Simulation summary

At the r²SCAN+DMFT at 600 K with a fixed double counting level, CoGeLu (P-62m, No. 189) (double counting: fixed, bands: r2scan, kelvin: 600) (remark: with mostly assumed scattering) shows a paramagnetic DMFT electronic thermal conductivity at 600 K of 13.2 W/mK.

At the r²SCAN+U and HSE06 level, BiCoF6 (P-1, No. 2) shows a high-frequency dielectric constant of 2.90, a lattice contribution to the static dielectric constant of 10.2, an optical index n of 1.70, a double refraction of 0.067, a normal-incidence reflectivity from ε_∞ of 0.068 and an electronic dipole polarizability of 10.9 Å³ per formula unit.